compound; symmetry; method; remark; result
SrCa3Bi6; C2, monoclinic; PBEsol; -; "unit cell volume 641.9 Å³; number of formula units Z 2"
Sr3GaO2; I4mm; r²SCAN; -; "unit cell volume 3301 Å³; number of formula units Z 26"
SrCaSb; I4/mmm, tetragonal; BEEF-vdW; -; unit cell volume (Z = 4) 425.4 Å³
delafossite AgInO2; R-3m, rhombohedral; LDA; -; "unit cell volume (hexagonal axes) 170.2 Å³; number of atoms in the cell 12; volume per atom 14.19 Å³"
Sr2PtGeO6; I4/m, tetragonal; r²SCAN; -; unit cell volume (20 atoms) 235.4 Å³
MoAl; Fd-3m, cubic; r²SCAN; -; "unit cell volume 238.2 Å³; number of formula units Z 8"
Heusler VMn2Al; -; r²SCAN; doubtful; unit cell volume (Z = 4) 221.9 Å³
2H-BaCoO3; P63/mmc; r²SCAN; -; "unit cell volume 130.4 Å³; number of atoms in the cell 10"